With r2SCAN+rVV10, we obtain for the (001) surface of InAsO3 (space group Pnma) (atoms: as cut) a surface semi-local DFT ionization potential (IP) of 6.84 eV and a CBM depth below vacuum (semi-local functional) of 4.18 eV.

Calculations on the high-temperature BaSiO3(001) surface with r2SCAN yield a surface semi-local DFT ionization potential (IP) of 5.51 eV and a CBM depth below vacuum (semi-local functional) of 0.16 eV.

Calculations on the monoclinic Sn(SO4)F2(101) surface (space group P2_1/c, monoclinic) with r2SCAN+rVV10 (remark: about 0.7 eV less on a face of like energy) yield a surface semi-local DFT ionization potential (IP) of 10.91 eV and a CBM depth below vacuum (semi-local functional) of 6.22 eV.